1. intermetallic CuIn [P6/mmm]: r2SCAN bulk elastic modulus 88 GPa
2. ZnAl(HAsO4)(AsO4)·2H2O [P21], (001) surface: r2SCAN+rVV10 surface energy per unit area 0.5 J/m2
3. SbAsTe₂S [R3m]: HSE06 calculated lowest direct bandgap 0.68 eV
4. amorphous Al50B50 oxide: r2SCAN+rVV10 (remark: a learned potential made the glass) Cahill-Pohl lower limit to the thermal conductivity at 300 K 1.3 W/(m·K), κ_min (Cahill-Pohl, high-T limit) 1.5 W/(m·K), longitudinal sound velocity 6.48 km s⁻¹, shear wave speed 3.66 km s⁻¹
5. RbPb₂Br₅ (rubidium lead bromide) [I4/mcm]: r2SCAN+rVV10 vibrational free energy F_vib at T = 50 K 12 meV per atom, vibrational free energy F_vib at T = 100 K 2 meV per atom, vibrational free energy F_vib at T = 200 K -34 meV per atom, vibrational free energy F_vib at T = 298 K -82 meV per atom, vibrational free energy F_vib at T = 600 K -274 meV per atom, vibrational free energy F_vib at T = 1000 K -589 meV per atom
6. RbK₂SnSb₃ (rubidium potassium tin antimonide) [Cm]: r2SCAN+rVV10 Sn 5s contribution to N(EF) in states per eV per Sn atom 0.002, Sn 5p contribution to N(EF) in states per eV per Sn atom 0.010, Sb 5s contribution to N(EF) in states per eV per Sb atom 0.003, Sb 5p contribution to N(EF) in states per eV per Sb atom 0.025
7. SrMg₂Ga₂N₄ (strontium magnesium gallium nitride) [Cm]: r2SCAN+rVV10 bulk elastic modulus 132 GPa
8. CsRbAg₂Br₄ (cesium rubidium silver bromide) [P4/mmm]: r2SCAN+rVV10 formation energy relative to the convex hull 70 meV per atom, E_coh per atom 2.90 eV/atom, theoretical density 4.70 g/cm3
9. ZnCdN12 [P1]: PET-OMAD-S (machine-learned potential) volume 15 Å^3/atom
10. ordered Cs₀.₈K₀.₂H [R3̄m], (112̄0) surface, 6.5 Å film: GAM E_vac − E_CBM 1.3 eV
11. Ba₂Ca₂Cu₃HgO₈ [P4/mmm]: r2SCAN Neel temperature 211 K, molecular-field ordering temperature 373 K, Weiss temperature θW -331 K, width of the magnon spectrum 558 meV, maximum spin-wave velocity 150 km s⁻¹, minimum magnon velocity v_min 9.1 km s⁻¹
12. Y₂AlSi₂ (yttrium aluminum silicide) [Immm], +0.5% biaxial strain in the (001) plane: PBEsol lowest ω_opt(Γ) (< 0 if imaginary) 140.8 1/cm
13. crystalline AgZr on amorphous HfO2: r2SCAN (remark: a learned potential made the glass; this method failed its lab check) effective metal work function 3.594 eV
14. Cu₃Ta₇O₁₉ (copper tantalum oxide) [P6₃/m]: r2SCAN+SOC (remark: The undoped crystal's own electrons and holes change the coefficient by 10 μV/K or more up to 10¹⁸ per cm³ at 900 K, and the second set's often at heavier doping and lower temperature too. Those values hang on the gap, and on giving electrons and holes the same relaxation time. r2SCAN usually makes a gap too narrow. In the DFT code and without spin-orbit coupling, HSE06 gives these bands a gap of 2.45 eV) σa/τ (undoped, 900 K) 0.0024 ×10¹⁸ per Ω m s
15. cobalt distannide contact on β-Ga₂O₃ (001): r2SCAN with HSE06 band edges (remark: this method failed its lab check) ΦBn 0.53 eV, ΦBp 3.65 eV
16. intermetallic Au₄CuBi₄ [I4̄2m]: HSE06 electronic density of states near the Fermi level (within about 0.2 eV) 0.415 states/eV per atom
17. CdZrF₆ (cadmium zirconium fluoride) [R3̄], (011̄2) surface: r2SCAN+rVV10 surface energy per unit area 0.5 J/m2
18. intermetallic LiMn₂Ga [F4̄3m], (1 1 1) surface: r2SCAN surface energy per unit area 1.3 J/m2
19. Bi₂Ge₃Te₆ [R3̄m]: r2SCAN+rVV10 Pugh ratio (K/G) 1.43, longitudinal sound velocity 3.20 km s⁻¹, vt 1.93 km s⁻¹, Debye velocity 2.13 km s⁻¹, Debye temperature θD 204 K, minimum lattice thermal conductivity 0.41 W/(m·K)
20. CeBiSe₂F₂ [R3̄m]: r2SCAN me* 0.70 m0
21. CoHfF6 [R-3]: r2SCAN+U and HSE06 highest polar LO phonon frequency 618 1/cm
22. Y4ScIr5 [P4/mmm]: r2SCAN density of states at the Fermi energy 0.29 per eV per atom
23. C₁₁H₉BrCl₂O₂ [P1̄]: r2SCAN r2SCAN-calculated gap in the absence of spin-orbit effects 2.80 eV
24. Ta2WCu [P4/mmm]: r2SCAN bulk elastic modulus 220 GPa